DFT results

With LDA, we obtain for BaSrAlTaO6 in F-43m a volume of the unit cell of 469.7 Å³, a number of atoms in the cell of 40 and a volume per atom of 11.74 Å³.
Calculations on Cs2LiInF6 in P-3m1 with PET-MAD-S 1.6 (machine-learned potential) yield a volume of the unit cell of 182.8 Å³ and a number of formula units Z of 1.
Calculations on ScIn₃C₃ in #194 with r2SCAN+rVV10 yield a volume of the unit cell (Z = 2) of 214.5 Å³ and a volume per atom of 15.32 Å³.
With PBE, we obtain for Bi₃Ni₃S₈ in #166 a volume of the unit cell (hexagonal axes, 42 atoms) of 891.9 Å³.
With MACE-MPA-0 (machine-learned potential), we obtain for CuAl in #59 a volume of the unit cell (Z = 2) of 54.43 Å³.
With MACE-MPA-0 (machine-learned potential), we obtain for Mg₄S₂SeTe in #8 a volume of the unit cell of 431.0 Å³ and a number of formula units Z of 2.
Calculations on CsRbK₂Pt₂Te₄ in #5 with HSE06 yield a volume of the unit cell of 707.2 Å³ and a number of formula units Z of 2.
With mBEEF, we obtain for NaNbO₃ in #160 (remark: doubtful: the cell isn't fully relaxed) a volume of the unit cell (hexagonal axes) of 187.2 Å³ and a number of formula units Z of 3.